ZrIrSi3 (I4mm, #107) | DFT-PBEsol | softest optical mode frequency at q = 0 (negative if unstable): 84.50 cm⁻¹ | mean linear expansion coefficient α at 300 K: 13.48 ×10⁻⁶ K⁻¹ | Grüneisen γ(300 K): 2.775 | C_p at 300 K: 115.10 J/(mol K) | entropy (298.15 K): 156.15 J/(mol K)
SrMgVN3 (P21) | r2SCAN, harmonic | edge wavenumber ratio ν_high/ν_low for the first gap in the r2SCAN lattice vibration spectrum (1 in the absence of a gap): 1.04 | vibrational zero-point energy at the r²SCAN level: 72.1 meV per atom | r2SCAN vibrational entropy at 298 K: 112.8 J/(mol K)
GeSi3 (P3m1) | PET-OMAD-S (machine-learned potential) | entropy (298.15 K): 94.16 J/(mol K)
In2GaN3 (P-3m1, #164) | DFT-PBEsol | softest optical mode frequency at q = 0 (negative if unstable): 105.4 cm⁻¹ | mean linear expansion coefficient α at 300 K: 14.19 ×10⁻⁶ K⁻¹ | linear thermal expansivity normal to the c-axis at 300 K: 15.02 ×10⁻⁶ K⁻¹ | linear expansion coefficient α_∥c at 300 K: 12.53 ×10⁻⁶ K⁻¹ | Grüneisen γ(300 K): 2.681 | C_p at 300 K: 130.62 J/(mol K)
IrRh3 (Pm-3m, #221) | PET-OMAD-S (machine-learned potential) | mean linear expansion coefficient α at 300 K: 7.272 ×10⁻⁶ K⁻¹ | Grüneisen γ(300 K): 2.263 | C_p at 300 K: 95.48 J/(mol K) | entropy (298.15 K): 124.04 J/(mol K)
RbAsCl6 (R-3, #148), element: Rb | PBEsol, harmonic | PBEsol first phonon gap edge ratio (upper/lower, 1 if gapless): 1.18 | E_ZPE from PBEsol phonons: 29.4 meV per atom | phonon entropy at 298 K calculated with the PBEsol functional: 321.6 J/(mol K) | vibrational heat capacity at 298 K from PBEsol harmonic phonon calculations: 187.2 J/(mol K) | normalized first moment of the Rb partial phonon DOS (PBEsol): 48 cm⁻¹
Zr3As (Pnma, #62) | PBEsol, quasi-harmonic to first order, at constant pressure, with the electrons' part, if any | heat capacity at constant pressure at 300 K by PBEsol: 97.6 J/(mol K)
rock-salt rubidium bromide (RbBr) (Fm-3m, #225) | DFT-PBEsol | mean linear expansion coefficient α at 300 K: 38.67 ×10⁻⁶ K⁻¹ | Grüneisen γ(300 K): 1.576 | C_p at 300 K: 52.10 J/(mol K) | entropy (298.15 K): 108.20 J/(mol K) [observed: linear thermal expansion coefficient 37.5 10⁻⁶/K (rocksalt, 293 K), Grüneisen parameter 1.537 (rock salt, single crystal, 295 K), heat capacity 52.8 J/(mol K) (fcc, 298 K), standard entropy 108 J/(mol K) (cubic, 298 K)]
CdSe (P63/mmc) | PET-OMAD-S (machine-learned potential) | entropy (298.15 K): 92.92 J/(mol K) [observed: CdSe (P63mc): standard entropy 80.3 J/(mol K) (298 K)]
SrOs2Ge2 (I4/mmm, #139), element: Ge | PBEsol, harmonic | PBEsol first phonon gap edge ratio (upper/lower, 1 if gapless): 1.33 | E_ZPE from PBEsol phonons: 29.6 meV per atom | phonon entropy at 298 K calculated with the PBEsol functional: 176.0 J/(mol K) | vibrational heat capacity at 298 K from PBEsol harmonic phonon calculations: 117.5 J/(mol K) | normalized first moment of the Ge partial phonon DOS (PBEsol): 211 cm⁻¹ | PBEsol rms displacement of Ge along one axis at 298 K: 0.075 Å
NaBi2InO6 (P3, #143), element: Bi | r2SCAN, harmonic, at constant volume | C_v (r2SCAN, harmonic, T = 298 K): 208 J/(mol K)
ordered Zn0.75Cd0.25Se (P-43m, #215) | PET-OMAD-S (machine-learned potential) | mean linear expansion coefficient α at 300 K: 6.730 ×10⁻⁶ K⁻¹ | Grüneisen γ(300 K): 0.719 | C_p at 300 K: 47.76 J/(mol K) | entropy (298.15 K): 75.72 J/(mol K)